Formula; Symmetry; System; experiment; Method; Remark; Result
rhombohedral Pb2Ge3; R-3m, rhombohedral; -; -; HSE06; -; D(E) averaged from about 0.2 eV below to about 0.2 eV above EF 0.249 states/eV per atom
orthorhombic V3CP; Cmcm, orthorhombic; +0.5% (001) biaxial strain; -; r²SCAN; -; "D(E) averaged from about 0.2 eV below to about 0.2 eV above EF 0.692 states/eV per atom; elastic strain energy 0.616 meV atom⁻¹; average in-plane stress (tensile positive) 1.712 GPa"
tetragonal Au2Cu; I4/mmm, tetragonal; -; -; LDA; -; "D(E) averaged from about 0.2 eV below to about 0.2 eV above EF 0.262 states/eV per atom; average band velocity magnitude at EF 10.71 10⁵ m/s"
orthorhombic Ca3Zn(010) surface; Pnma, orthorhombic; t_film = 14.9 Å; -; PBEsol; -; D(E) averaged from about 0.2 eV below to about 0.2 eV above EF 1.128 states/eV per atom
orthorhombic B5N4Sb; Imm2, orthorhombic; in the unit cell of B5N4As; -; HSE06; -; D(E) averaged from about 0.2 eV below to about 0.2 eV above EF 0.071 states/eV per atom
tetragonal MgLaZn2Ga; I-4m2, tetragonal; -; -; PBEsol; -; "D(E) averaged from about 0.2 eV below to about 0.2 eV above EF 0.579 states/eV per atom; VRH shear modulus G 40.44 GPa; E_VRH 101.0 GPa; C11 118.3 GPa; C12 32.29 GPa; C13 50.61 GPa"
orthorhombic Pb2CuS3; Immm, orthorhombic; -; -; HSE12; -; "D(E) averaged from about 0.2 eV below to about 0.2 eV above EF 0.095 states/eV per atom; VRH shear modulus G 25.32 GPa; E_VRH 66.42 GPa; Poisson's ratio (Voigt–Reuss–Hill average) 0.312; aggregate compressional wave velocity VP 3.660 km/s; speed of sound (shear waves, polycrystal) 1.914 km/s"
orthorhombic Sc3Ni; Cmcm, orthorhombic; -4.5% (001) biaxial strain, out-of-plane dimension fixed; -; r²SCAN; -; "D(E) averaged from about 0.2 eV below to about 0.2 eV above EF 1.113 states/eV per atom; elastic strain energy 46.64 meV atom⁻¹; average in-plane stress (tensile positive) -8.505 GPa"
cubic Fe; Fm-3m, cubic; at 7.5 gigapascals; Fe (Im-3m) at ambient pressure: shear modulus 82 GPa (polycrystal, electrolytic), Young's modulus 211 GPa (electrolytic iron); r²SCAN; doubtful; "D(E) averaged from about 0.2 eV below to about 0.2 eV above EF 1.540 states/eV per atom; average band velocity magnitude at EF 3.893 10⁵ m/s; VRH shear modulus G 198.1 GPa; E_VRH 499.9 GPa; C11 499.2 GPa; C12 274.1 GPa"
hexagonal ZrNi2Sn; P63/mmc, hexagonal; -; -; HSE06; -; D(E) averaged from about 0.2 eV below to about 0.2 eV above EF 0.516 states/eV per atom
monoclinic Ca2HfZrP4; P2/m, monoclinic; -; -; HSE06; -; D(E) averaged from about 0.2 eV below to about 0.2 eV above EF 0.067 states/eV per atom
InB3N4; Imm2; on the lattice of GaB3N4; -; rev-vdW-DF2; -; D(E) averaged from about 0.2 eV below to about 0.2 eV above EF 0.045 states/eV per atom